DFT results

At the hybrid DFT (HSE06) level, PdWP2 [P6_3/mmc] (in the NiWP2 lattice) shows a density of states within about 0.2 eV of the Fermi level of 0.178 states/eV per atom. According to hybrid DFT (HSE06), LaNbP2 [R-3m] has a density of states within about 0.2 eV of the Fermi level of 0.284 states/eV per atom and a mean Fermi velocity of 5.125 10⁵ m/s. At the DFT (LDA) level, Y4CNS2 [P2/m] (+0.8% biaxial strain in the (001) plane) shows a density of states within about 0.2 eV of the Fermi level of 0.222 states/eV per atom. At the HSE12s level, the TaTcIrAl (110) surface [F-43m] (10.9 Å thick) shows a density of states within about 0.2 eV of the Fermi level of 0.317 states/eV per atom. According to DFT (r2SCAN), La4Co2ZnCd2 [Pm] has a density of states within about 0.2 eV of the Fermi level of 0.750 states/eV per atom. At the WC level, Ta4AuHgC2 [P-6m2] shows a density of states within about 0.2 eV of the Fermi level of 0.400 states/eV per atom. According to DFT (r2SCAN), Ti3Nb2Cr2 [C2/m] (in the Ti3Nb2Mo2 lattice) has a density of states within about 0.2 eV of the Fermi level of 1.406 states/eV per atom. At the rMS-RPBEl level, the (0001) surface of Ti2Mo5 [R-3m] (19.1 Å film) shows a density of states within about 0.2 eV of the Fermi level of 0.879 states/eV per atom. At the LDA (VWN) level, Nb3CrC4 [Pm-3m] shows a density of states within about 0.2 eV of the Fermi level of 0.421 states/eV per atom, a spin polarisation near the Fermi level of 12.12 % and a largest spin moment on one atom of 1.854 μB. According to hybrid DFT (HSE06), ZrGaAl2 [I4/mmm] (20 GPa) has a density of states within about 0.2 eV of the Fermi level of 0.238 states/eV per atom and a mean Fermi velocity of 8.199 10⁵ m/s. According to hybrid DFT (HSE06), Sr2PtNi3 [R-3m] (in the Sr2PtPd3 lattice) has a density of states within about 0.2 eV of the Fermi level of 0.372 states/eV per atom.